DFT results

Within r2SCAN meta-GGA, rhombohedral La6RhIrPt2 [R3] is found to have a CIE L* of 73, a color coordinate a* of 3, a yellowness (b*) of 5 and a C*ab of 6.
Within r2SCAN meta-GGA, Mg3Ir2In [Cmmm] is found to have a CIE L* of 80, a color coordinate a* of 3, a yellowness (b*) of 8 and a C*ab of 8.
tetragonal LaInGe2 [P4/mmm] was studied in r2SCAN meta-GGA, where its CIE L* equals 87, its color coordinate a* equals 1, its yellowness (b*) equals 6 and its C*ab equals 6.
Within r2SCAN meta-GGA, orthorhombic HfTaGa [Fmmm] is found to have a CIE L* of 75, a color coordinate a* of 2, a yellowness (b*) of 1 and a C*ab of 2.
monoclinic La2Mg3Zn2 [C2/m] was studied in r2SCAN meta-GGA, where its CIE L* equals 85, its color coordinate a* equals -2, its yellowness (b*) equals 3 and its C*ab equals 4.
Within r2SCAN meta-GGA, tetragonal Mg4Ag5In [P4/mmm] is found to have a CIE L* of 90, a color coordinate a* of -1, a yellowness (b*) of -2 and a C*ab of 2.
cubic ErV2Al20 [Fd-3m] was studied in r2SCAN meta-GGA, where its CIE L* equals 85, its color coordinate a* equals 0.00, its yellowness (b*) equals 2 and its C*ab equals 2.
Within r2SCAN meta-GGA, Sr5AgAu2 [I4/mcm] is found to have a CIE L* of 88, a color coordinate a* of -3, a yellowness (b*) of 4 and a C*ab of 5.
Within r2SCAN meta-GGA, tetragonal La2Pd4AgGe3 [P-4m2] is found to have a CIE L* of 74, a color coordinate a* of 0.00, a yellowness (b*) of 6 and a C*ab of 6.
tetragonal BiZrGe2O8 [I-4m2] was studied in r2SCAN meta-GGA, where its CIE L* equals 45, its color coordinate a* equals -2, its yellowness (b*) equals 5 and its C*ab equals 5.
D022-MgAl3 was studied in r2SCAN meta-GGA, where its CIE L* equals 94, its color coordinate a* equals -1, its yellowness (b*) equals -1 and its C*ab equals 2.
Within r2SCAN meta-GGA, rhombohedral Ta2AlC [R3m] is found to have a CIE L* of 74, a color coordinate a* of 2, a yellowness (b*) of 1 and a C*ab of 2.
YSc2Zn9 [R-3m] was studied in r2SCAN meta-GGA, where its CIE L* equals 75, its color coordinate a* equals 3, its yellowness (b*) equals 3 and its C*ab equals 4.
Within r2SCAN meta-GGA, monoclinic Nb2Ni3Pt4 [C2/m] is found to have a CIE L* of 81, a color coordinate a* of 0.00, a yellowness (b*) of -1 and a C*ab of 1.
Within r2SCAN meta-GGA, Ca2Pt2In3Ge [Cm] is found to have a CIE L* of 76, a color coordinate a* of 3, a yellowness (b*) of 0.00 and a C*ab of 3.
Within r2SCAN meta-GGA, monoclinic Y6PdSe2S3 [C2/m] is found to have a CIE L* of 72, a color coordinate a* of 5, a yellowness (b*) of 26 and a C*ab of 26.
Within r2SCAN meta-GGA, tetragonal Pd9ZnAl2 [P4/mmm] is found to have a CIE L* of 85, a color coordinate a* of -3, a yellowness (b*) of 3 and a C*ab of 5.
Within r2SCAN meta-GGA, ScTi2Ir3 [P4/mmm] is found to have a CIE L* of 79, a color coordinate a* of 1, a yellowness (b*) of 3 and a C*ab of 3.
Within r2SCAN meta-GGA, monoclinic Hf5TiC5 [C2/m] is found to have a CIE L* of 75, a color coordinate a* of 3, a yellowness (b*) of 5 and a C*ab of 6.
hexagonal Ti2BiAs [P63/mmc] was studied in r2SCAN meta-GGA, where its CIE L* equals 75, its color coordinate a* equals -3, its yellowness (b*) equals -4 and its C*ab equals 5.
hexagonal Nb4ZnGaC2 [P-6m2] was studied in r2SCAN meta-GGA, where its CIE L* equals 73, its color coordinate a* equals 2, its yellowness (b*) equals -6 and its C*ab equals 6.
orthorhombic ScPt5 [Cmmm] was studied in r2SCAN meta-GGA, where its CIE L* equals 81, its color coordinate a* equals 0.00, its yellowness (b*) equals 0.00 and its C*ab equals 0.00.
Within r2SCAN meta-GGA, tetragonal Y2HfIr4Ge3 [P-4m2] is found to have a CIE L* of 71, a color coordinate a* of 2, a yellowness (b*) of -4 and a C*ab of 4.
Within r2SCAN meta-GGA, CrFe2PtN [P4/mmm] is found to have a CIE L* of 80, a color coordinate a* of 0.00, a yellowness (b*) of 6 and a C*ab of 6.